Computed values

GGA-PBEsol gives hexagonal S1 Sb3 Zr5 [P6$_3$/mcm] a unit cell volume (18 atoms) of 365.6 Å³.

GGA-PBEsol gives Sr4Li3Sn [Pmm2] a unit cell volume of 288.0 Å³ and a number of formula units Z of 1.

r2SCAN+D3(BJ) gives double perovskite Sr$_2$ZnMoO$_6$ [I4/m] a unit cell volume (Z = 2) of 245.6 Å³.

rev-vdW-DF2 gives orthorhombic Cd1 H1 I1 S1 [Pmn2$_1$] a unit cell volume of 189.9 Å³ and a number of formula units Z of 2.

GGA-PBE predicts that monoclinic Al12 As9 P2 Sb1 [Pm] has a unit cell volume of 564.5 Å³ and a number of atoms in the cell of 24.

GGA-PBE predicts that Al1 N1 has a unit cell volume (4 atoms) of 42.48 Å³ and a volume per atom of 10.62 Å³.

r2SCAN+rVV10 gives monoclinic O5 Sc2 Sn1 [P2$_1$/c] a unit cell volume (Z = 4) of 371.5 Å³.

TM gives Sn2Pb2SeTe3 [Cmmm] a unit cell volume (16 atoms) of 500.5 Å³.

GGA-PBEsol predicts that monoclinic Ge3 Mg2 O8 Sn3 [Pm] has a unit cell volume of 226.3 Å³ and a number of formula units Z of 1.

r²SCAN gives orthorhombic Ni1 Ta1 [Pmma] a unit cell volume of 56.28 Å³, a number of atoms in the cell of 4 and a volume per atom of 14.07 Å³.

B3LYP predicts that zinc-blende AlP [F-43m] has a unit cell volume of 168.1 Å³ and a number of formula units Z of 4.

GGA-PBEsol gives monoclinic Ag2 S3 Si1 [Cc] a unit cell volume (Z = 4) of 490.7 Å³.

r²SCAN gives MnPt3 [I4/mmm] a unit cell volume (Z = 2) of 120.2 Å³.

r2SCAN+rVV10 predicts that rhombohedral In2 N6 Sc1 W4 [R-3m] has a unit cell volume (hexagonal axes) of 468.4 Å³, a number of formula units Z of 3 and a volume per atom of 12.01 Å³.

GGA-PBEsol gives TiZr4N5 [Immm] a unit cell volume (20 atoms) of 227.2 Å³.

optB88-vdW predicts that SiSn [Imm2] has a unit cell volume of 337.6 Å³ and a number of formula units Z of 6.

r²SCAN predicts that cubic Au1 Rb1 [Pm-3m] has a unit cell volume of 68.89 Å³ and a number of atoms in the cell of 2.

LAK predicts that cubic Laves phase HoPt$_2$ has a unit cell volume of 457.2 Å³ and a number of atoms in the cell of 24.

rigid-ion Morse (force field) predicts that orthorhombic Ge1 O8 Si1 Sn2 [Immm] has a unit cell volume of 248.6 Å³, a number of atoms in the cell of 24 and a volume per atom of 10.36 Å³.

r²SCAN gives LaCr3 [P4/nmm] a unit cell volume of 973.4 Å³ and a number of formula units Z of 12.

MACE-MPA-0 (machine-learned potential) predicts that CaLaBi2O6 [Fm-3m] has a unit cell volume of 676.0 Å³ and a number of atoms in the cell of 40.

r²SCAN predicts that orthorhombic Os1 Pb2 Zr6 [Cmcm] has a unit cell volume (Z = 4) of 789.5 Å³.

r²SCAN gives tetragonal B1 La2 Ni2 Pd4 [I4/mmm] a unit cell volume (18 atoms) of 297.5 Å³.

GGA-PBEsol gives orthorhombic B4 Ir1 Pt1 [Pmm2] a unit cell volume of 57.91 Å³ and a number of atoms in the cell of 6.

r²SCAN gives monoclinic H2 Mg1 O5 Te1 [C2/c] a unit cell volume of 427.0 Å³ and a number of formula units Z of 4.

PBE+D3(BJ) predicts that delta-HAlO$_2$ [Pmn2$_1$] has a unit cell volume (8 atoms) of 57.24 Å³.

r2SCANh gives LiNbO3-type LiTaO$_3$ a unit cell volume (hexagonal axes) of 313.2 Å³ and a number of atoms in the cell of 30.

r²SCAN gives In5N3As2 [R-3m] a unit cell volume (hexagonal axes) of 494.5 Å³ and a number of formula units Z of 3.

PBEsol+D3(BJ) predicts that hexagonal Ba1 In2 O4 [P6$_3$22] has a unit cell volume of 261.9 Å³ and a number of formula units Z of 2.

r²SCAN gives B1 YSb a unit cell volume (Z = 4) of 239.5 Å³.

r2SCAN+D3(BJ) gives monoclinic Be2 F3 I1 [Cm] a unit cell volume of 224.3 Å³ and a number of formula units Z of 2.

LAK predicts that monoclinic F5 Mo1 [C2/m] has a unit cell volume of 641.3 Å³ and a number of atoms in the cell of 48.